Q: What does r²SCAN give for the (110) surface plane of orthorhombic Gd₂SnO₅ [Pnma]?
A: The specific surface energy is 1.03 J/m^2.

Q: What does r²SCAN give for the (301) surface plane of monoclinic GeB₂As₄O₁₁ [C2] (remark: perhaps lowered by a distortion)?
A: The specific surface energy is 0.39 J/m^2.

Q: What does GGA-PBEsol give for the (010) surface plane of monoclinic FrCuAs [C2/m] (film thickness 4.1 Å)?
A: The specific surface energy is 0.62 J/m^2.

Task: estimate the r2SCAN+rVV10 result for the (100) surface of Hf3TiGe7TcF32 [Cm] (remark: may be polar).
Answer: specific surface energy 0.21 J/m^2

Task: estimate the GGA-PBEsol result for the (100) surface plane of tetragonal CaTaIr [P4/nmm] (film thickness 6.7 Å).
Answer: specific surface energy 1.73 J/m^2

Q: What does r²SCAN give for the (100) surface plane of orthorhombic LaNiIn₄ [Cmcm] (LaNiIn₄ termination above LaNiIn₄)?
A: The specific surface energy is 0.89 J/m^2.

Q: What does r²SCAN give for the (101̄) surface plane of monoclinic Sc₃MoN₄ [P2/c]?
A: The specific surface energy is 1.40 J/m^2.

Task: estimate the r²SCAN result for the (201) surface plane of orthorhombic NaYSiO₄ [Pnma].
Answer: specific surface energy 1.11 J/m^2

Q: What does r²SCAN give for the (202̄1) surface plane of Ta₂GaC MAX phase?
A: The specific surface energy is 2.23 J/m^2.

Q: What does r2SCAN+rVV10 give for the (011) surface plane of orthorhombic BaLaAuS₃ [Cmcm]?
A: The specific surface energy is 0.65 J/m^2.

Task: estimate the r2SCAN+rVV10 result for the (141) surface of C4N4S3 [P21/m].
Answer: specific surface energy 0.20 J/m^2

Q: What does r²SCAN give for the (001) surface plane of tetragonal ordered WGe₀.₅Si₁.₅ [P4mm]?
A: The specific surface energy is 2.02 J/m^2.

Q: What does LDA give for the (100) surface of Tl2CdGeS4 [I-42m] (7.7 Å film) (remark: doubtful: it includes the strain energy of another functional's geometry)?
A: The specific surface energy is 0.30 J/m^2.

Task: estimate the r2SCAN+rVV10 result for the (112̄0) surface plane of rhombohedral TiNb₃Te₃I₅ [R3m].
Answer: specific surface energy 0.49 J/m^2

Q: What does r²SCAN give for the (131) surface plane of orthorhombic Mn₂PdPt [Cmmm]?
A: The specific surface energy is 1.90 J/m^2.

Q: What does LDA give for the (001) surface plane of orthorhombic YFe₂Al₁₀ [Cmcm] (nonmagnetic calculation)?
A: The specific surface energy is 1.50 J/m^2.